First-principles data

[DFT (r2SCAN)] Tb2Au3Tl11 (P4/mmm, tetragonal) (remark: 4f moments left out): magnetic moment per formula unit = 0.00 μB
[rev-vdW-DF2] rhombohedral caesium germanium chloride: magnetic moment per formula unit = 0.00 μB